First-principles data

Within vdW-DF, a Mn dopant on a Si site in Si1 Ta2 (I4/mcm) (on 1 of 8 sublattice sites) (remark: doubtful: it includes the strain energy of another functional's geometry) is found to have a substitution energy E_sub of 0.44 eV.
A Pt dopant on a Ge site in orthorhombic Cu2GeSe3 (Imm2) (on 1 of 5 sublattice sites) was studied in MACE-MPA-0 (machine-learned potential), where its substitution energy E_sub equals 0.65 eV.
A Nb dopant on a Ti site (next to 2 Al, 12 Co and 2 Ti) in Al1 Co8 Ta1 Ti2 (Pmm2) (on 1 of 4 sublattice sites) was studied in r2SCAN (remark: doubtful), where its substitution energy E_sub equals 0.64 eV.
Within HSE06, a P dopant on a S site (site 2 of 3) in S3 Sr2 Zn1 (Pnma) (on 1 of 24 sublattice sites) is found to have a substitution energy E_sub of 3.18 eV.
Within PET-OMat-S (machine-learned potential), Cd substituting for In in Hf3Fe2In3 (P31m) (1 in 9) is found to have a substitution energy E_sub of 0.27 eV.
Within r2SCAN, a Sb dopant on a S site (site 2 of 5) in Cd1 S5 Se3 Zn7 (P3m1) (on 1 of 15 sublattice sites) is found to have a substitution energy E_sub of 3.01 eV.
A Hf dopant on an Y site in beta-Y2Si2O7 (on 1 of 6 sublattice sites) was studied in LDA (remark: doubtful: it includes the strain energy of another functional's geometry), where its substitution energy E_sub equals 2.68 eV.
A F dopant on an O site in Ag1 Al1 O4 Zn2 (I-42m) (on 1 of 20 sublattice sites) was studied in HSE06 (remark: doubtful: it includes the strain energy of another functional's geometry), where its substitution energy E_sub equals 0.04 eV.